r²SCAN run on CdTh2N2Se2 (space group P42/nmc) finished: electron mass (in the ab plane) = 0.24 m_e, electron mass (along c) = 0.50 m_e
r2SCAN+rVV10 with HSE06 band edges run on Mg₂Cd₃TeS₄ (space group I4̄m2, no. 119), cadmium-site vacancy, Wyckoff site 4e at 0, 0, 0.19, growth conditions giving the lowest defect formation energy (remark: further charges may be stable) finished: formation energy with Fermi level in mid gap = 0.93 eV